{"formula": "Y3LuNi4Sb4", "sg": "P-43m", "xc": "hybrid DFT (HSE06)", "remark": "doubtful: it includes the strain energy of another functional's geometry", "energy of mixing from YNiSb and LuNiSb in the F-43m structure [meV/atom]": 1.406}